| crystal | space group | method | conventional cell volume [Å³] | number of formula units Z |
|---|---|---|---|---|
| AgAu4In intermetallic | C2 | SevenNet-l3i5 (machine-learned potential) | 225.1 | 2 |